First-principles data

FeNbCl6 in C2 / r²SCAN+U / enthalpy of formation: -1.38 eV/atom
Ta2GeSi3 in P4mm / PET-MAD-S 1.6 (machine-learned potential) / enthalpy of formation: -0.29 eV/atom
CsGeVO4 in P3m1 / r²SCAN+rVV10 / enthalpy of formation: -2.24 eV/atom
CaScMoO4 in Pnma / r²SCAN+U / enthalpy of formation: -3.08 eV/atom
KZn4P3 in R-3m / HSEsol / enthalpy of formation: -0.38 eV/atom
K2SnI2F2 in I4/mmm / optB86b-vdW / enthalpy of formation: -1.85 eV/atom
ilmenite-type CuVO3 in R-3 / DFT-PBE / enthalpy of formation: -1.70 eV/atom
Rh3InPb2 in P6_3/mmc / r²SCAN+rVV10 / enthalpy of formation: -0.23 eV/atom
Nb2S5 in P21/m / DFT-r2SCAN / enthalpy of formation: -0.96 eV/atom
MgCdSe2 in R3m / DFT-PBEsol / enthalpy of formation: -0.88 eV/atom
VPd2 in Immm / DFT (LDA) / enthalpy of formation: -0.32 eV/atom
Nb2O5 in C2 / DFT-r2SCAN / enthalpy of formation: -2.88 eV/atom [lab value: Nb2O5 (phase not stated): formation enthalpy = -454 kcal/mol, or -2.81 eV/atom (298 K)]